Formula; Symmetry; Case; Method; Remark; Result
Dy2MgGe2; P4/mbm, no. 127; -; r²SCAN; -; volume per atom 22.1 Å^3/atom
MnPd; Pm-3m; -; LAK; in its own antiferromagnetic order; magnetization M 0.00 μ_B/atom
La12Ni23Rh36Pd; P-6m2; -; r²SCAN; -; "D_calc 9.80 g/cm³; energy above the convex hull of competing phases 10 meV atom⁻¹; cohesion energy 5.28 eV atom⁻¹; electronic density of states at the Fermi level N(EF) 0.90 per eV per atom"
Hf5Ge3; P6_3/mcm, no. 193; -; PBEsol + spin-orbit coupling; -; "electron-phonon interaction constant λel-ph 0.25; relative contribution of the three lowest phonon branches to λ 9 %; critical temperature for superconductivity 0.00 K; Tc (anisotropic) 0.00 K; electronic specific heat coefficient γ including electron-phonon enhancement 8.8 mJ/(K² mol of formula units); electronic density of states N(EF) for both spin directions 0.37 per eV per atom"
P-6m2 WC(10-10) on Fm-3m AcH2(110); -; -; r2SCAN+rVV10; -; "W_sep 2.17 J/m^2; shortest interfacial contact distance 2.53 Å; contact potential difference Φ(WC) − Φ(AcH2) 3.69 eV"
Ag4Au4Sb; I4/mmm; -; r²SCAN; -; compression modulus 113 GPa
C18H28N4O8; P-1; -; r2SCAN+rVV10; -; "avg. Bader vol. (C) 8.0 Å^3; avg. Bader vol. (H) 5.5 Å^3; avg. Bader vol. (O) 17.0 Å^3; avg. Bader vol. (N) 13.8 Å^3"
Cs3Pr2PmS6; C2/m, no. 12; fluorine at the sulfur position (F(S)), Wyckoff position 4i (0.23, 0, 0.69), at the chemical potential limit that most favours the defect; r2SCAN+rVV10 with HSE06 band edges; -; formation energy (EF = Eg/2) -0.52 eV
AgFe(SO4)2; C2/m; -; r2SCAN+U; -; "elastic stiffness constant C11 95.0 GPa; elastic stiffness constant C12 49.5 GPa; elastic stiffness constant C13 27.6 GPa; elastic stiffness constant C22 169 GPa; elastic stiffness constant C23 42.8 GPa; elastic stiffness constant C33 63.9 GPa"
Na2BiNi2V3O12; I4_1/acd, no. 142; -; r2SCAN+U; -; volume per atom 11.9 Å^3/atom
Mg2Al2Se5; P-3m1, no. 164; selenium-on-aluminum antisite defect (Se(Al)); HSE; -; "(−/3−) CTL above the VBM 1.61 eV; (−/3−) CTL below the CBM 0.52 eV"
Pd8BiSb2; P-1; -; r²SCAN; -; computed Eg (with SOC) 0.00 eV